Calculated properties

TiPdAu6 (C2/m, monoclinic) by DFT-r2SCAN => volume of the unit cell 270.6 Å³, number of formula units Z 2
Pt12AlSn8Sb3Te12 (P1, triclinic) by r2SCAN+rVV10 => unit cell volume (36 atoms) 827.6 Å³
Y3IrCuNiAl3 (P-62c, hexagonal) by DFT-r2SCAN => unit cell volume (Z = 2) 341.1 Å³
SrMgAu2In2 (P-3m1) by DFT-PBEsol => cell volume (6 atoms) 141.6 Å³, volume per atom 23.60 Å³
SnPbS2 (P4/mmm) by revPBE => conventional cell volume 107.5 Å³, number of formula units Z 1
Cu2ZnSnS4 (I-42m, tetragonal) by DFT-PBEsol => cell volume 311.0 Å³, number of formula units Z 2, volume per atom 19.43 Å³
FeIn2Se3S (P4_1, tetragonal) by HSE06+D3 => cell volume 649.9 Å³, number of formula units Z 4
Lu2YSc3O9 (P3m1, trigonal) by DFT-PBEsol => cell volume 177.6 Å³, number of atoms in the cell 15